r²SCAN+rVV10 gives orthorhombic C5H9GdN2O8 (C222_1, No. 20) an occupation n_4f per Gd atom of 7.1, a DOS-weighted average of E − E_VBM over occupied Gd 4f states of -1.93 eV, an occupation n_2p per C atom of 2.0, a DOS-weighted average of E − E_VBM over occupied C 2p states of -5.51 eV, an occupation n_2p per O atom of 4.7 and a DOS-weighted average of E − E_VBM over occupied O 2p states of -2.55 eV.
DFT-r2SCAN gives orthorhombic Sr2CuTeS5 (Cmc2_1, No. 36) an occupation n_3d per Cu atom of 9.5, a DOS-weighted average of E − E_VBM over occupied Cu 3d states of -2.61 eV, an occupation n_5s per Te atom of 1.9, a DOS-weighted average of E − E_VBM over occupied Te 5s states of -11.61 eV, an occupation n_5p per Te atom of 3.0 and an occupation n_3p per S atom of 5.0.
r²SCAN+rVV10 predicts that C2H5KN3O4PS (P-1) has an occupation n_2p per O atom of 4.9, a DOS-weighted average of E − E_VBM over occupied O 2p states of -3.50 eV, an occupation n_2p per N atom of 4.0, a DOS-weighted average of E − E_VBM over occupied N 2p states of -5.71 eV, an occupation n_1s per H atom of 0.4 and a DOS-weighted average of E − E_VBM over occupied H 1s states of -7.71 eV.
DFT-r2SCAN gives cubic K4HF3 (Pm-3m, No. 221) an occupation n_3p per K atom of 6.0, a DOS-weighted average of E − E_VBM over occupied K 3p states of -12.72 eV, an occupation n_1s per H atom of 1.6, a DOS-weighted average of E − E_VBM over occupied H 1s states of -0.58 eV, an occupation n_2p per F atom of 5.8 and a DOS-weighted average of E − E_VBM over occupied F 2p states of -3.22 eV.
r²SCAN+U+rVV10 gives monoclinic TlCuScBr6 (C2, No. 5) an occupation n_4p per Br atom of 5.4 and a DOS-weighted average of E − E_VBM over occupied Br 4p states of -1.93 eV.
r²SCAN+rVV10 predicts that monoclinic Ba6Pt2HI3 (C2/m, No. 12) has an occupation n_5p per I atom of 5.7 and a DOS-weighted average of E − EF over occupied I 5p states of -4.85 eV.
DFT-r2SCAN predicts that tetragonal MgRh2PdB (P4/mmm, No. 123) has an occupation n_4d per Rh atom of 8.4, a DOS-weighted average of E − EF over occupied Rh 4d states of -2.22 eV, an occupation n_4d per Pd atom of 9.2, a DOS-weighted average of E − EF over occupied Pd 4d states of -3.31 eV, an occupation n_2p per B atom of 2.4 and a DOS-weighted average of E − EF over occupied B 2p states of -4.37 eV.
r²SCAN+rVV10 predicts that orthorhombic CsCuS4 (P2_12_12_1, No. 19) has an occupation n_5p per Cs atom of 6.0, a DOS-weighted average of E − E_VBM over occupied Cs 5p states of -8.27 eV, an occupation n_3d per Cu atom of 9.7, a DOS-weighted average of E − E_VBM over occupied Cu 3d states of -1.86 eV, an occupation n_3p per S atom of 4.4 and a DOS-weighted average of E − E_VBM over occupied S 3p states of -3.74 eV.